Q: What does RS-DDH give for tetragonal Li$_2$MnSnSe$_4$ in I$\bar{4}$, tetragonal (+3% (001) biaxial strain, out-of-plane dimension fixed)?
A: The net magnetic moment is 0.00 μB per atom.

Q: What does r2SCAN with HSE06 band edges give for Al on Mg's site in CaMg3(CO3)4 in R32?
A: The unpaired electrons (charge +1) is 0.00, the unpaired electrons (charge 0) is 1, the unpaired electrons (charge -1) is 0.00, the unpaired electrons (charge -2) is 1 and the unpaired electrons (charge -3) is 0.00.